Calculated properties

Formula, Symmetry, Method, E_above_hull [meV/atom], Cohesive energy per atom [eV atom⁻¹], Density of states at the Fermi energy [per eV per atom], Unrenormalized Sommerfeld coefficient γ0 [mJ/(mol K²)], D_calc [g/cm3], Formation energy with SOC [eV atom⁻¹]
Np-Pt-Ga compound NpPtGa5, P4/mmm, DFT (r2SCAN), 0.0, 4.03, 0.38, 6.23, 10.05, -0.553